Simulation summary

Crystal; Space group; System; Method; Remark; Result
BiTeSe; C2/m; holes; r²SCAN+SOC; The undoped crystal's own electrons and holes change the coefficient by 10 μV/K or more up to 10¹⁹ per cm³ at 600 K and up to 10²⁰ at 900 K, and the second set's often at heavier doping and lower temperature too. Those values hang on the gap, and on giving electrons and holes the same relaxation time. r2SCAN usually makes a gap too narrow. HSE06 gives these bands a gap of 0.33 eV; "Seebeck coefficient at 300 K and a carrier concentration of 1e+18 cm⁻³ 440 uV/K; Seebeck coefficient at 300 K and a carrier concentration of 1e+19 cm⁻³ 267 uV/K; Seebeck coefficient at 300 K and a carrier concentration of 1e+20 cm⁻³ 125 uV/K; Seebeck coefficient at 300 K and a carrier concentration of 1e+21 cm⁻³ 48 uV/K"
In2Ag2SiS6; Cc, monoclinic; electrons; HSE06+SOC; -; "Seebeck coefficient at 300 K and a carrier concentration of 1e+18 cm⁻³ -317 uV/K; Seebeck coefficient at 300 K and a carrier concentration of 1e+19 cm⁻³ -139 uV/K; Seebeck coefficient at 300 K and a carrier concentration of 1e+20 cm⁻³ -38 uV/K"
Nd2Ti2O5S2; I4/mmm; holes; r²SCAN+SOC; The undoped crystal's own electrons and holes change the coefficient by 10 μV/K or more up to 10¹⁸ per cm³ at 900 K, and the second set's often at heavier doping and lower temperature too. Those values hang on the gap, and on giving electrons and holes the same relaxation time. r2SCAN usually makes a gap too narrow. In the DFT code and without spin-orbit coupling, HSE06 gives these bands a gap of 2.02 eV; "Seebeck coefficient at 300 K and a carrier concentration of 1e+18 cm⁻³ 483 uV/K; Seebeck coefficient at 300 K and a carrier concentration of 1e+19 cm⁻³ 285 uV/K; Seebeck coefficient at 300 K and a carrier concentration of 1e+20 cm⁻³ 104 uV/K; Seebeck coefficient at 300 K and a carrier concentration of 1e+21 cm⁻³ 40 uV/K"
PdCs2H4; P42/mnm, tetragonal; holes; r²SCAN+SOC; The holes are so heavy that they may hop rather than move in bands, which the calculation assumes; "Seebeck coefficient at 300 K and a carrier concentration of 1e+18 cm⁻³ 800 uV/K; Seebeck coefficient at 300 K and a carrier concentration of 1e+19 cm⁻³ 601 uV/K; Seebeck coefficient at 300 K and a carrier concentration of 1e+20 cm⁻³ 403 uV/K; Seebeck coefficient at 300 K and a carrier concentration of 1e+21 cm⁻³ 205 uV/K"
Sr6CaHfB6O18; R-3, rhombohedral; electrons; HSE06+SOC; -; "Seebeck coefficient at 300 K and a carrier concentration of 1e+18 cm⁻³ -454 uV/K; Seebeck coefficient at 300 K and a carrier concentration of 1e+19 cm⁻³ -260 uV/K; Seebeck coefficient at 300 K and a carrier concentration of 1e+20 cm⁻³ -98 uV/K; Seebeck coefficient at 300 K and a carrier concentration of 1e+21 cm⁻³ -48 uV/K"
SrTeO4; Pbcn; electrons; r²SCAN+SOC; -; "Seebeck coefficient at 300 K and a carrier concentration of 1e+18 cm⁻³ -418 uV/K; Seebeck coefficient at 300 K and a carrier concentration of 1e+19 cm⁻³ -227 uV/K; Seebeck coefficient at 300 K and a carrier concentration of 1e+20 cm⁻³ -78 uV/K"
Ca2ZnN2; I4/mmm; electrons; r²SCAN+SOC; The undoped crystal's own electrons and holes change the coefficient by 10 μV/K or more up to 10¹⁹ per cm³ at 900 K, and the second set's often at heavier doping and lower temperature too. Those values hang on the gap, and on giving electrons and holes the same relaxation time. r2SCAN usually makes a gap too narrow. HSE06 gives these bands a gap of 1.63 eV; "Seebeck coefficient at 300 K and a carrier concentration of 1e+18 cm⁻³ -664 uV/K; Seebeck coefficient at 300 K and a carrier concentration of 1e+19 cm⁻³ -466 uV/K; Seebeck coefficient at 300 K and a carrier concentration of 1e+20 cm⁻³ -268 uV/K; Seebeck coefficient at 300 K and a carrier concentration of 1e+21 cm⁻³ -81 uV/K"
CuAg2PO4; P1, triclinic; electrons; HSE06+SOC; -; "Seebeck coefficient at 300 K and a carrier concentration of 1e+18 cm⁻³ -463 uV/K; Seebeck coefficient at 300 K and a carrier concentration of 1e+19 cm⁻³ -269 uV/K; Seebeck coefficient at 300 K and a carrier concentration of 1e+20 cm⁻³ -101 uV/K; Seebeck coefficient at 300 K and a carrier concentration of 1e+21 cm⁻³ -22 uV/K"
ScCuCaSe3; P21/m, monoclinic; electrons; r²SCAN+SOC; The undoped crystal's own electrons and holes change the coefficient by 10 μV/K or more up to 10¹⁸ per cm³ at 600 K and up to 10¹⁹ at 900 K, and the second set's often at heavier doping and lower temperature too. Those values hang on the gap, and on giving electrons and holes the same relaxation time. r2SCAN usually makes a gap too narrow. HSE06 gives these bands a gap of 1.21 eV; "Seebeck coefficient at 300 K and a carrier concentration of 1e+18 cm⁻³ -490 uV/K; Seebeck coefficient at 300 K and a carrier concentration of 1e+19 cm⁻³ -294 uV/K; Seebeck coefficient at 300 K and a carrier concentration of 1e+20 cm⁻³ -112 uV/K; Seebeck coefficient at 300 K and a carrier concentration of 1e+21 cm⁻³ -22 uV/K"
molybdic anhydride (MoO3); Pna21, orthorhombic; electrons; HSE06+SOC; -; "Seebeck coefficient at 300 K and a carrier concentration of 1e+18 cm⁻³ -546 uV/K; Seebeck coefficient at 300 K and a carrier concentration of 1e+19 cm⁻³ -352 uV/K; Seebeck coefficient at 300 K and a carrier concentration of 1e+20 cm⁻³ -188 uV/K; Seebeck coefficient at 300 K and a carrier concentration of 1e+21 cm⁻³ -69 uV/K"
Ca2As; I4/mmm, tetragonal; electrons; HSE06+SOC; -; "Seebeck coefficient at 300 K and a carrier concentration of 1e+18 cm⁻³ -530 uV/K; Seebeck coefficient at 300 K and a carrier concentration of 1e+19 cm⁻³ -335 uV/K; Seebeck coefficient at 300 K and a carrier concentration of 1e+20 cm⁻³ -144 uV/K; Seebeck coefficient at 300 K and a carrier concentration of 1e+21 cm⁻³ -25 uV/K"
ordered W0.25Mo0.75Se2; P-6m2, hexagonal; holes; r²SCAN+SOC; The undoped crystal's own electrons and holes change the coefficient by 10 μV/K or more up to 10¹⁸ per cm³ at 900 K, and the second set's often at heavier doping and lower temperature too. Those values hang on the gap, and on giving electrons and holes the same relaxation time. r2SCAN usually makes a gap too narrow; "Seebeck coefficient at 300 K and a carrier concentration of 1e+18 cm⁻³ 507 uV/K; Seebeck coefficient at 300 K and a carrier concentration of 1e+19 cm⁻³ 311 uV/K; Seebeck coefficient at 300 K and a carrier concentration of 1e+20 cm⁻³ 127 uV/K; Seebeck coefficient at 300 K and a carrier concentration of 1e+21 cm⁻³ 40 uV/K"